Computed values

Formula	Symmetry	Method	Unit cell volume [Å³]	Number of atoms in the cell
Hf2Mn4Si3	Amm2	DFT-r2SCAN	267.1	18